Computed values

| crystal | space group | system | method | volume [Å³ per atom] |
|---|---|---|---|---|
| Ti₃Fe₂Pd | P4/mmm | biaxially strained by +3% in the (001) plane | r2SCAN meta-GGA | 14 |
| LuAgTe₂ | P-3m1 | - | PET-OMAD-S (machine-learned potential) | 27 |
| In5P2As2Sb | Cm | - | HISS+SOC | 28 |
| SrCa2Zn4 | Immm | - | r2SCAN meta-GGA | 26 |